First-principles data

Task: estimate the r2SCAN+rVV10 result for tetragonal ordered Cd$_{0.5}$Zn$_{0.5}$Se (P$\bar{4}$m2).
Answer: B/G 2.97, longitudinal speed of sound 3.98 km/s, v$_t$ 1.92 km/s, mean sound velocity v$_m$ 2.16 km/s, T$_D$ 219 K and glass limit of κ$_{lat}$ 0.51 W/m·K

Q: What does r2SCAN+rVV10 give for trigonal ordered Hg$_{0.8}$Cd$_{0.2}$S (P3m1)?
A: The B/G is 4.52, the longitudinal speed of sound is 3.38 km/s, the v$_t$ is 1.40 km/s, the mean sound velocity v$_m$ is 1.58 km/s, the T$_D$ is 160 K and the glass limit of κ$_{lat}$ is 0.40 W/m·K.

Q: What does r2SCAN+rVV10 give for rhombohedral In$_2$Zn$_3$Te$_6$ (R3)?
A: The B/G is 1.92, the longitudinal speed of sound is 3.32 km/s, the v$_t$ is 1.84 km/s, the mean sound velocity v$_m$ is 2.05 km/s, the T$_D$ is 193 K and the glass limit of κ$_{lat}$ is 0.39 W/m·K.

Task: estimate the r²SCAN result for orthorhombic AuYLa (Amm2) (remark: metallic, and in good metals electrons carry most of the heat).
Answer: B/G 3.02, longitudinal speed of sound 3.15 km/s, v$_t$ 1.51 km/s, mean sound velocity v$_m$ 1.70 km/s, T$_D$ 165 K and glass limit of κ$_{lat}$ 0.36 W/m·K